Q: What does r2SCAN meta-GGA give for LiSr2O6I in R-3 (remark: doubtful)?
A: The hole eff. mass (directional harmonic avg.) is 1.967 m_e.

Q: What does r2SCAN+U give for Ca3Ni3PdO8 in #166 (remark: without LO-TO splitting)?
A: The highest-frequency Γ mode without LO–TO splitting is 538 cm⁻¹.

Q: What does DFT-LDA give for CdGaBiSe in R3m?
A: The min. optical phonon freq. at Γ (imag. as negative) is 34.01 cm⁻¹.

Task: estimate the PET-OMat-S (machine-learned potential) result for Fe3MnCo2 in #65.
Answer: G_VRH 81.48 GPa, VRH Young's modulus 202.6 GPa, polycrystalline Poisson's ratio ν (Hill average) 0.243, polycrystalline longitudinal sound velocity 5.315 km s⁻¹, S-wave velocity of the polycrystalline material 3.096 km s⁻¹ and Debye temperature from elastic constants 458.6 K

Q: What does r2SCAN meta-GGA give for ScRuIrSn in #216?
A: The plasma frequency is 1.55 eV, the Fermi velocity vF (rms) is 3.79 ×10⁵ m/s and the interconnect figure of merit ρλ is 95.4 ×10⁻¹⁶ Ω m².

Task: estimate the r2SCAN meta-GGA result for Mn2Co in #63.
Answer: electronic density of states at the Fermi level N(EF) 0.27 per eV per atom

Task: estimate the HSE06 hybrid DFT result for RuGeSi in #189.
Answer: E_f 0.0 eV atom⁻¹

Task: estimate the r2SCAN+rVV10 result for P63/mcm Ta5N6(0001) on R-3c InF3(0001).
Answer: shortest interatomic distance across the interface 2.06 Å and interface dipole Δ -0.806 eV

Task: estimate the r2SCAN+rVV10 result for BaGeB2O6 in #87.
Answer: calculated band gap 4.8 eV

Q: What does v2-sregTM give for TiIrO4 in I41md?
A: The calculated band gap is 0.0 eV.

Task: estimate the r2SCAN with HSE06 band edges result for a V_Ti center in Sr5Ti2N6 in #15 (remark: further charges may be stable).
Answer: ZPL energy for hole capture by the -1 charge state 1.53 eV, Franck–Condon relaxation energy on hole trapping by the -1 charge state 0.66 eV, mean phonon energy Eph for capture of a hole by the -1 charge state 66 meV, classical NMP hole-capture barrier (initial charge state -1) 0.29 eV, emission maximum assuming radiative hole capture by a center of charge -1 0.87 eV and emission bandwidth at 300 K for hole capture by a center of charge -1 0.53 eV

Task: estimate the r2SCAN meta-GGA result for a (001) slab of monoclinic Ni4B3 (top layer B, then 2 Ni).
Answer: work function φ 5.4 eV